formula; symmetry; system; functional; remark; result
monoclinic HfO2; P21/c; C on O's site next to S on O's site; HSE06; "a level of C_O–S_O may be missing; shallow levels aren't counted"; lowest stable charge state -2 e
cesium phosphide Cs₂P₃; No. 69; -; HSE06; -; "calculated minimum direct energy gap 1.43 eV; calculated SOC-corrected band gap 1.37 eV"